r²SCAN predicts that CsLaS2 (cesium lanthanum sulfide) [R-3m, no. 166] has a unit cell volume (hexagonal axes) of 395.0 Å³, a number of formula units Z of 3 and a volume per atom of 32.92 Å³.

HSE gives MgIn2Se2Te2 [C2, no. 5] a unit-cell volume (14 atoms) of 457.2 Å³.

r²SCAN predicts that BaMnPtO6 (barium manganese platinum oxide) [P312, no. 149] has a unit cell volume (Z = 1) of 129.6 Å³ and a volume per atom of 14.40 Å³.

r²SCAN gives La4AgGa [P4/mcc] a unit cell volume of 359.4 Å³ and a number of formula units Z of 2.

SevenNet-l3i5+D3(BJ) (machine-learned potential) gives LaFClI [R3m, no. 160] a unit cell volume (hexagonal axes) of 329.5 Å³, a number of formula units Z of 3 and a volume per atom of 27.46 Å³.

GGA-PBEsol predicts that LiMg3Ge8 (lithium magnesium germanide) [R-3m, no. 166] has a unit cell volume (hexagonal axes, 36 atoms) of 730.1 Å³.

MACE-MPA-0 (machine-learned potential) gives MoGe [P-6m2] a volume of the unit cell (Z = 1) of 31.07 Å³.

PET-OMat (a learned potential that was trained on PBE), at its own relaxed structure and not DFT's predicts that NbAu2 intermetallic [P6/mmm, no. 191] has a unit-cell volume of 52.41 Å³ and a number of formula units Z of 1.